P-6m2 NbN(10-10) on P4mm PbTiO3(100); r2SCAN+rVV10; shortest distance across 1.92 Å; interface dipole 1.84 eV
ScGe2 (010)/MgCN2 (11-20), lattice match 3; r2SCAN+rVV10; shortest distance across 2.39 Å; interface dipole 0.696 eV
TiN (100)/Sb2Te3 (0001); r2SCAN+rVV10; shortest distance across 3.06 Å; interface dipole -1.31 eV
Pm-3m PrMg(100) on I-42m Cu2ZnGeSe4(001); r2SCAN+rVV10; shortest distance across 2.91 Å; interface dipole -2.25 eV
CaTi2O4 (001)/CuInO2 (01-12); r2SCAN+rVV10; shortest distance across 2.27 Å; interface dipole -1.50 eV
Ru7B3 (11-20)/BeO2H2 (001); r2SCAN+rVV10; shortest distance across 2.15 Å; interface dipole 0.853 eV
Cu (100)/ZnSiN2 (010); r2SCAN+rVV10; shortest distance across 2.01 Å; interface dipole -0.198 eV
Fm-3m Pt(110) on I4/mmm SnF4(001), fit 2; r2SCAN+rVV10; shortest distance across 2.38 Å; interface dipole -1.61 eV
ZnCN2 (100)/tetragonal GeO2 (101); r2SCAN+rVV10; shortest distance across 1.94 Å; interface dipole -2.18 eV
TaB2 (0001)/ZnSnF6 (01-12); r2SCAN+rVV10; shortest distance across 2.00 Å; interface dipole -0.92 eV
TiAl3 (112)/CaF2 (110); r2SCAN+rVV10; shortest distance across 1.95 Å; interface dipole 2.24 eV
I-42d ZnSnP2(100) on I-42d CdSnP2(100), fit 2; r2SCAN+rVV10; shortest distance across 2.42 Å
Fm-3m NbN(100) on I-42d CdGeAs2(101); r2SCAN+rVV10; shortest distance across 2.58 Å; interface dipole -1.41 eV
I-42d CdGeAs2(100) on F-43m InP(100), fit 2; r2SCAN+rVV10; shortest distance across 2.33 Å
LaPb3 (100)/Ca2Ge (001); r2SCAN+rVV10; shortest distance across 2.83 Å; interface dipole 1.53 eV
Imma Zn2SnO4(001) [spinel (100)] on I-42m Cu2CdSiTe4(001); r2SCAN+rVV10; shortest distance across 1.90 Å
Mo2N (001)/LiI (100); r2SCAN+rVV10; shortest distance across 2.14 Å; interface dipole 0.54 eV
Zn3P2 (001)/InP (100); r2SCAN+rVV10; shortest distance across 2.17 Å
GdSb (100)/MgSe2 (100); r2SCAN+rVV10; shortest distance across 2.87 Å; interface dipole -0.52 eV
Nb5N6 (10-10)/NbAs (001); r2SCAN+rVV10; shortest distance across 2.12 Å
Im-3m Nb(110) on P-3m1 CaMg2As2(0001), fit 3; r2SCAN+rVV10; shortest distance across 2.74 Å; interface dipole 2.11 eV
Hf (10-11)/MgAl2O4 (110); r2SCAN+rVV10; shortest distance across 2.16 Å; interface dipole 0.71 eV
Pnma TiSi(001) on R-3m Bi2Se3(0001); r2SCAN+rVV10; shortest distance across 2.52 Å; interface dipole -1.26 eV
ZrSi2 (010)/Cu3VS4 (100); r2SCAN+rVV10; shortest distance across 2.30 Å
MgAu (100)/LaOS (111); r2SCAN+rVV10; shortest distance across 1.92 Å; interface dipole 1.27 eV
Nb (110)/ZnGa2O4 (110); r2SCAN+rVV10; shortest distance across 2.09 Å; interface dipole -0.0431 eV
Cmcm BaPd(010) on C2/c Y2GeO5(20-1); r2SCAN+rVV10; shortest distance across 2.60 Å; interface dipole -0.42 eV
Pmn21 AgCd2GaS4(100) on F-43m SiC(100); r2SCAN+rVV10; shortest distance across 1.75 Å
P63/mmc Ru(10-10) on P21/c HfO2(10-1); r2SCAN+rVV10; shortest distance across 2.06 Å; interface dipole 0.802 eV
Pm-3m TmTl(110) on Pnma CaTiO3(100); r2SCAN+rVV10; shortest distance across 2.19 Å; interface dipole 0.00410 eV
Au (111)/cubic C (100), lattice match 3; r2SCAN+rVV10; shortest distance across 2.15 Å; interface dipole -0.123 eV
Cu6Sn5 (110)/Ca2PI (10-11); r2SCAN+rVV10; shortest distance across 2.26 Å; interface dipole 1.15 eV